DFT results

With r2SCAN meta-GGA, we obtain for Sr4Ga3Si (Pmm2) (remark: metallic, and in good metals electrons carry most of the heat) a bulk over shear modulus of 1.57, a longitudinal sound speed of 3.99 km/s, a transverse sound speed of 2.34 km/s, a mean sound speed of 2.60 km/s, a Debye temperature of 248 K and a minimum lattice thermal conductivity of 0.50 W/(m K).

With r2SCAN meta-GGA, we obtain for BaAg2In2 (C2/c) a resistivity times mean free path along worst axis of 22.2 ×10⁻¹⁶ Ω m².

With r2SCAN meta-GGA, we obtain for Sc3GaN4 (Pmmn) (on the lattice of Sc3InN4) a calculated band gap of 0.9 eV.

With r2SCAN+U, we obtain for Co2FeF6 (P42/mnm) (at 300 K) a frequency below which heat is carried (50%) of 81 cm-1 and a frequency below which heat is carried (90%) of 197 cm-1.

With r2SCAN+rVV10, we obtain for C14H16N2O8Zn (P-1) a layer thickness between outermost nuclei of 5.35 Å, a layer spacing in the crystal of 5.11 Å and a shortest contact between layers of 1.74 Å.

With r2SCAN meta-GGA, we obtain for SrBiCuS3 (P21/m) an electron mass (along b) of 0.22 m_e, an electron mass (along a) of 0.79 m_e and an electron mass (normal to the ab plane) of 16 m_e.

Calculations on Ta4GeB3 (P63/mmc) with r2SCAN meta-GGA yield an electrons per atom (filled shells, Ta 5d) of 3.9, a band centre from the Fermi level (filled shells, Ta 5d) of -3.35 eV, an electrons per atom (filled shells, Ge 4s) of 1.4, a band centre from the Fermi level (filled shells, Ge 4s) of -9.12 eV, an electrons per atom (filled shells, Ge 4p) of 2.8 and a band centre from the Fermi level (filled shells, Ge 4p) of -3.44 eV.

With r2SCAN meta-GGA, we obtain for Sc6Ag5Au (Cmmm) a states at the Fermi level per eV per atom of its element (Sc 3d) of 0.88, a states at the Fermi level per eV per atom of its element (Ag 4d) of 0.065 and a states at the Fermi level per eV per atom of its element (Au 5d) of 0.083.

With r2SCAN+rVV10, we obtain for Cs2TeSe4 (C2/m) a distance to the next valence band of 0.27 eV.

With GGA-PBEsol, we obtain for Mg2Pd3Zn (P4/mmm) an elastic constant C33 of 141.8 GPa, an elastic constant C44 of 73.58 GPa, a Poisson's ratio (Hill average) of 0.322, a longitudinal speed of sound in a polycrystal of 4.798 km/s, a transverse speed of sound in a polycrystal of 2.458 km/s and an elastic Debye temperature of 333.3 K.

Calculations on CaMnTeO6 (P312) (at 600 K) with r2SCAN+U yield a median free path (heat carriers) of 18 nm, a median speed (heat carriers) of 3.3 km/s and a median lifetime (heat carriers) of 5.4 ps.

Calculations on a two-dimensional (2D) nanosheet of HfS2Br2 (C2/m) (1 layer) with DFT-LDA (remark: doubtful: it includes the strain energy of another functional's geometry) yield a formation energy of -1.4 eV per atom.

Calculations on Ca2Pt5Si3 (Ibam) with r2SCAN meta-GGA yield a resistivity times mean free path along worst axis of 24.3 ×10⁻¹⁶ Ω m².

Calculations on CaLu7Bi8O32 (P1) with B3LYP yield a calculated band gap of 2.3 eV.

Calculations on Ba2Si5N8 (Pmn21) with r2SCAN meta-GGA yield a net magnetic moment of 0.0 μB per atom.

With r2SCAN meta-GGA, we obtain for NiCu3Al2 (Cmmm) a wavelength (dip in reflectance) of 630 nm and a reflectance (dip in reflectance) of 46 %.

With GW (G0W0@LDA), we obtain for Tl2AsF5 (I4mm) a calculated band gap of 5.8 eV.

Calculations on zinc-blende ZnSe (F-43m) with r2SCAN meta-GGA (remark: signs depend on the cell's orientation) yield a second-harmonic coefficient (d14) of 23.3 pm/V.

With GGA-PBEsol, we obtain for the (1 0 1) Zr3Fe2Au surface (P4/mmm) (11.8 Å film) a mean distance to the nearest neighbour of 2.634 Å, a distance between the film's outermost nuclei of 10.16 Å and a shortest distance between two atoms of 2.414 Å.

With HSE06 hybrid DFT, we obtain for BaAgB9O15 (R3c) a calculated least direct gap of 5.82 eV, a calculated band gap with spin-orbit coupling of 5.72 eV and a calculated least direct gap with spin-orbit coupling of 5.72 eV.

With r2SCAN+rVV10, we obtain for SnSe2 monolayer on a Ga (010) electrode (remark: the sheet didn't stay whole) a unrelaxed work of separation of 3.79 J/m², a spacing of 1.73 Å, a work function of the contact of 4.82 eV and a change of vacuum level on adding the sheet of 0.605 eV.

Calculations on Rb2NaInBr4 (P2/m) with GGA-PBEsol yield a volume of 35 Å³ per atom.

With r2SCAN meta-GGA, we obtain for Mg4B6O13 (I-43m) a shear modulus of 92.7 GPa, a Young's modulus of 238 GPa, a Poisson ratio of 0.28, a density of 2.94 g/cm³, a hydrostatic bulk modulus of 183 GPa and a universal anisotropy index of 0.01.

With HSE06 with spin–orbit coupling, we obtain for electrons in SrTaF7 (P21/m) (remark: The electrons are so heavy that they may hop rather than move in bands, which the calculation assumes) a highest power factor over relaxation time (300 K) of 4.4 ×10¹⁰ W/(m K² s), a highest power factor over relaxation time (600 K) of 3.3 ×10¹⁰ W/(m K² s) and a highest power factor over relaxation time (900 K) of 2.5 ×10¹⁰ W/(m K² s).

With r2SCAN meta-GGA, we obtain for full-Heusler HfMnRh2 a net magnetic moment of 1.2 μB per atom.

With r2SCAN meta-GGA, we obtain for MgNiSi3 (Cmmm) a wavelength (dip in reflectance) of 600 nm and a reflectance (dip in reflectance) of 47 %.

Calculations on Na7CuGa8Si16O48 (C2) with HSE06 hybrid DFT yield a calculated band gap of 3.6 eV.

Calculations on a Sb substitutional on As in Ga3AlP2As2 (Amm2) (1 in 8) with rev-vdW-DF2 (remark: doubtful: it includes the strain energy of another functional's geometry) yield a substitution energy of 0.8 eV.

With r2SCAN+rVV10 with HSE06 band edges, we obtain for a SnSb2Te4 (0001) (R-3m)/BiVO4 (010) (C2/c) junction a valence offset (film less substrate) of 2.65 eV.

Calculations on Zr2InB2 (Cmmm) with r2SCAN meta-GGA yield a shear modulus of 81.7 GPa, a Young's modulus of 199 GPa, a Poisson ratio of 0.22, a density of 6.89 g/cm³, a hydrostatic bulk modulus of 104 GPa and a universal anisotropy index of 2.9.

With r2SCAN meta-GGA, we obtain for Zr2TiO6 (P42/mnm) a density of 5.01 g/cm³, an energy above competing phases of 66 meV/atom and a cohesive energy of 7.22 eV/atom.

With HSE06 with spin–orbit coupling, we obtain for Ca5Al2Sb6 (Pbam) a undoped Seebeck coefficient (300 K) of -120 μV/K, a undoped Seebeck coefficient (600 K) of -28 μV/K and a undoped Seebeck coefficient (900 K) of 15 μV/K.